Task: estimate the r2SCAN meta-GGA result for Ba5GeO3 (Cmcm).
Answer: net moment per formula unit 0.00 μB

Q: What does vdW-DF3-opt2 give for rock-salt NbC (Fm-3m)?
A: The net moment per formula unit is 0.00 μB.

Q: What does optB86b-vdW give for Sc3CrO6 (R-3)?
A: The net moment per formula unit is 3.0 μB.

Task: estimate the r2SCAN meta-GGA result for Li2ZrPd2As2 (R-3m).
Answer: net moment per formula unit 0.00 μB

Task: estimate the r2SCAN meta-GGA result for RbDyP2O7 (P21/c) (remark: 4f moments left out).
Answer: net moment per formula unit 0.00 μB

Task: estimate the GGA-PBE result for Fe2RuGa (Fm-3m) (remark: another spin order may be lower).
Answer: net moment per formula unit 5.26 μB

Task: estimate the r2SCAN+rVV10 result for NaAgMgTe2 (P3m1).
Answer: net moment per formula unit 0.00 μB

Task: estimate the BEEF-vdW result for MnPt3Ni12 (P4/mmm) (remark: another spin order may be lower).
Answer: net moment per formula unit 12.11 μB

Task: estimate the r2SCANh result for TiV2O4 (Fd-3m).
Answer: net moment per formula unit 0.00 μB

Task: estimate the r2SCANh result for LaGaTe2 (P21/m).
Answer: net moment per formula unit 0.00 μB

Task: estimate the r2SCAN meta-GGA result for BaRhIn4 (Pmma).
Answer: net moment per formula unit 0.00 μB

Task: estimate the GGA-PBEsol result for MnFePdNi (Pmmm).
Answer: net moment per formula unit 0.00 μB

Q: What does r2SCAN meta-GGA give for MoAu2 (Immm)?
A: The net moment per formula unit is 0.00 μB.

Q: What does HSEsol give for Rh5Ni3 (I-4m2) (remark: another spin order may be lower)?
A: The net moment per formula unit is 7.82 μB.

Q: What does r2SCAN+rVV10 give for rubidium germanium bromide (P212121)?
A: The net moment per formula unit is 0.00 μB.

Task: estimate the r2SCAN meta-GGA result for LiAgGeF6 (P-31c).
Answer: net moment per formula unit 0.00 μB